Computed values

Ca$_2$FeO$_3$ (Immm) was studied in r²SCAN+rVV10 (remark: not the ground state), where its total spin moment per formula unit equals 0.00 μB.
Zr$_3$NiO (Cmcm) was studied in r²SCAN+rVV10, where its total spin moment per formula unit equals 0.00 μB.